DFT results

| compound | space group | case | observed | theory | remark | result |
|---|---|---|---|---|---|---|
| Zr₂Co₂Al | #12 | - | - | PBEsol+DMFT | - | electronic heat capacity coefficient γ 13.150 mJ/(mol K²) |
| a-Se₀.₆₁Ge₀.₃₉ | - | - | - | r2SCAN+rVV10 | a learned potential made the glass | vibrational entropy at 300 K 4.79 k_B per atom; zero-point energy 27.6 meV/atom |
| Sc₂MoC₃ | #55 | - | - | DFT (r2SCAN) | - | energy above hull 60 meV/atom; cohesive energy 6.57 eV/atom; states at Fermi level 0.35 per eV per atom; unenhanced Sommerfeld coefficient 4.98 mJ/(mol K²); density 5.13 g/cm³ |
| CsVP₂S₇ | #5 | - | - | DFT (r2SCAN) | - | vibrational entropy (50 K) 53 J/(mol K); vibrational entropy (100 K) 124 J/(mol K); vibrational entropy (200 K) 243 J/(mol K); vibrational entropy (298 K) 331 J/(mol K); vibrational entropy (600 K) 507 J/(mol K); vibrational entropy (1000 K) 644 J/(mol K) |
| ScRhIn | #63 | - | - | DFT (r2SCAN) | - | energy above hull 73 meV/atom; cohesive energy 4.71 eV/atom; states at Fermi level 0.54 per eV per atom; unenhanced Sommerfeld coefficient 3.81 mJ/(mol K²); density 7.72 g/cm³ |
| TaRhPt₄ | #12 | - | - | DFT (r2SCAN) | - | energy above hull 43 meV/atom; cohesive energy 6.54 eV/atom; states at Fermi level 0.78 per eV per atom; unenhanced Sommerfeld coefficient 11.04 mJ/(mol K²); density 19.32 g/cm³; formation energy with spin-orbit coupling -0.512 eV/atom |
| ScPd₉Cu₂ | #123 | - | - | DFT (r2SCAN) | - | energy above hull 25 meV/atom; cohesive energy 4.39 eV/atom; states at Fermi level 0.85 per eV per atom; unenhanced Sommerfeld coefficient 24.0 mJ/(mol K²); density 10.65 g/cm³ |
| a-Si₀.₆₄C₀.₂₉O₀.₀₇ (2.610 g/cm3) | - | - | - | r2SCAN+rVV10 | a learned potential made the glass | vibrational entropy at 300 K 1.68 k_B per atom; zero-point energy 85.5 meV/atom |
| RuIr4Si5 | Cmmm | on the lattice of RuCo4Si5 | - | PBEsol+DMFT | - | electronic heat capacity coefficient γ 13.64 mJ/(mol K²) |
| Ag₃Au₆Ga | #11 | - | - | DFT (r2SCAN) | - | energy above hull 29 meV/atom; cohesive energy 3.27 eV/atom; states at Fermi level 0.28 per eV per atom; unenhanced Sommerfeld coefficient 6.6 mJ/(mol K²); density 15.06 g/cm³; formation energy with spin-orbit coupling -0.071 eV/atom |
| chalcopyrite CdGeP₂ | #122 | - | standard entropy = 135.6 J/(mol K) | harmonic phonons in HSE06 (as a correction to r2SCAN's) | - | vibrational entropy at 298 K by HSE06 117.6 J/(mol K); harmonic heat capacity at 298 K by HSE06 88.4 J/(mol K); ratio of the lowest phonon gap's upper edge to its lower (1 if there is no gap) by HSE06 1.18; highest phonon at Γ without the LO shift by HSE06 394 cm⁻¹; most imaginary phonon (negative, or 0 if there is none) by HSE06 0 cm⁻¹; lowest optical phonon at Γ (negative if imaginary) by HSE06 67 cm⁻¹ |
| Sr₄Ru₄O₁₁ | #1 | - | - | DFT (r2SCAN) | - | vibrational entropy (50 K) 32 J/(mol K); vibrational entropy (100 K) 122 J/(mol K); vibrational entropy (200 K) 302 J/(mol K); vibrational entropy (298 K) 446 J/(mol K); vibrational entropy (600 K) 745 J/(mol K); vibrational entropy (1000 K) 978 J/(mol K) |
| La₂Pt₃CuSi₄ | #115 | - | - | DFT (r2SCAN) | - | energy above hull 0.0 meV/atom; cohesive energy 5.81 eV/atom; states at Fermi level 0.40 per eV per atom; unenhanced Sommerfeld coefficient 9.3 mJ/(mol K²); density 9.55 g/cm³; formation energy with spin-orbit coupling -1.056 eV/atom |
| TiRh₅P | #123 | - | - | DFT (r2SCAN) | - | energy above hull 24 meV/atom; cohesive energy 5.76 eV/atom; states at Fermi level 0.52 per eV per atom; unenhanced Sommerfeld coefficient 8.61 mJ/(mol K²); density 10.06 g/cm³ |
| SrIrAs₂ | #166 | - | - | DFT (r2SCAN) | - | energy above hull 99 meV/atom; cohesive energy 4.44 eV/atom; states at Fermi level 0.40 per eV per atom; unenhanced Sommerfeld coefficient 3.80 mJ/(mol K²); density 8.44 g/cm³; formation energy with spin-orbit coupling -0.769 eV/atom |
| FeCoNi₃ | #63 | - | - | DFT (r2SCAN) | - | energy above hull 25 meV/atom; cohesive energy 4.75 eV/atom; states at Fermi level 0.60 per eV per atom; unenhanced Sommerfeld coefficient 7.05 mJ/(mol K²); density 8.93 g/cm³ |
| Rb₂TlPuSe₄ | #10 | - | - | r2SCAN+rVV10 | - | energy above hull 69 meV/atom; cohesive energy 3.57 eV/atom; states at Fermi level 0.29 per eV per atom; unenhanced Sommerfeld coefficient 5.52 mJ/(mol K²); density 6.20 g/cm³; formation energy with spin-orbit coupling -1.240 eV/atom |
| Ti₈ZnPt₃ | #12 | - | - | PBEsol+DMFT | - | electronic heat capacity coefficient γ 23.27 mJ/(mol K²) |
| Cu | - | - | heat capacity = 24.8 J/(mol K) (fcc, 273 to 373 K) | DFT (r2SCAN) | - | isochoric heat capacity (50 K) 5.7 J/(mol K); isochoric heat capacity (100 K) 15.3 J/(mol K); isochoric heat capacity (200 K) 21.8 J/(mol K); isochoric heat capacity (298 K) 23.5 J/(mol K); isochoric heat capacity (600 K) 24.6 J/(mol K); isochoric heat capacity (1000 K) 24.8 J/(mol K) |
| szomolnokite (FeSO4·H2O) | C2/c | - | - | r2SCAN+U | - | vibrational entropy (50 K) 9.9 J/(mol K); vibrational entropy (100 K) 36.9 J/(mol K); vibrational entropy (200 K) 90.9 J/(mol K); vibrational entropy (298 K) 136.8 J/(mol K); vibrational entropy (600 K) 243.9 J/(mol K); vibrational entropy (1000 K) 338.4 J/(mol K) |
| Ba₂Ag₂SbP | #187 | - | - | r2SCAN+rVV10 | - | vibrational entropy (50 K) 48.0 J/(mol K); vibrational entropy (100 K) 118.2 J/(mol K); vibrational entropy (200 K) 210.6 J/(mol K); vibrational entropy (298 K) 267.6 J/(mol K); vibrational entropy (600 K) 370.8 J/(mol K); vibrational entropy (1000 K) 447.0 J/(mol K) |
| TiCo₂P₂ | #139 | on the lattice of ZrCo2P2 | - | PBEsol+DMFT | - | electronic heat capacity coefficient γ 21.100 mJ/(mol K²) |
| MgHfNiZn | #216 | - | - | DFT (r2SCAN) | - | energy above hull 80 meV/atom; cohesive energy 3.80 eV/atom; states at Fermi level 0.51 per eV per atom; unenhanced Sommerfeld coefficient 4.80 mJ/(mol K²); density 8.64 g/cm³; formation energy with spin-orbit coupling -0.250 eV/atom |
| SrCo₄Ga₈ | #139 | - | - | DFT (r2SCAN) | - | energy above hull 96 meV/atom; cohesive energy 3.54 eV/atom; states at Fermi level 0.41 per eV per atom; unenhanced Sommerfeld coefficient 12.7 mJ/(mol K²); density 7.53 g/cm³ |
| La₂Ir₅Ga₄ | #69 | - | - | DFT (r2SCAN) | - | energy above hull 36 meV/atom; cohesive energy 5.73 eV/atom; states at Fermi level 0.42 per eV per atom; unenhanced Sommerfeld coefficient 10.8 mJ/(mol K²); density 12.21 g/cm³; formation energy with spin-orbit coupling -0.731 eV/atom |
| RuPtAl₂ | #123 | - | - | DFT (r2SCAN) | - | energy above hull 0.0 meV/atom; cohesive energy 5.80 eV/atom; states at Fermi level 0.14 per eV per atom; unenhanced Sommerfeld coefficient 1.28 mJ/(mol K²); density 10.68 g/cm³; formation energy with spin-orbit coupling -0.995 eV/atom |
| Ag6Zn6Ga | P6/mmm | - | - | DFT (r2SCAN) | - | energy above hull 57 meV/atom; cohesive energy 2.21 eV/atom; states at Fermi level 0.25 per eV per atom; unenhanced Sommerfeld coefficient 7.5 mJ/(mol K²); density 8.72 g/cm³ |
| TiCo8 | I4/mmm | - | - | PBEsol+DMFT | - | electronic heat capacity coefficient γ 101.70 mJ/(mol K²) |
| Rb₅PdAs₂ | #194 | - | - | r2SCAN+rVV10 | - | energy above hull 6 meV/atom; cohesive energy 2.27 eV/atom; states at Fermi level 0.28 per eV per atom; unenhanced Sommerfeld coefficient 5.36 mJ/(mol K²); density 3.85 g/cm³ |
| Ba₂InSnS₅ | #36 | - | - | r2SCAN+rVV10 | - | energy above hull 77 meV/atom; cohesive energy 4.33 eV/atom; states at Fermi level 0.11 per eV per atom; unenhanced Sommerfeld coefficient 2.43 mJ/(mol K²); density 4.66 g/cm³; formation energy with spin-orbit coupling -1.446 eV/atom |
| VSe2 | P63mc | on the lattice of VS2 | - | PBEsol+DMFT | - | electronic heat capacity coefficient γ 8.937 mJ/(mol K²) |
| Y₁₀IrAl₃ | #194 | - | - | DFT (r2SCAN) | - | energy above hull 8 meV/atom; cohesive energy 4.62 eV/atom; states at Fermi level 0.90 per eV per atom; unenhanced Sommerfeld coefficient 29.7 mJ/(mol K²); density 4.98 g/cm³; formation energy with spin-orbit coupling -0.395 eV/atom |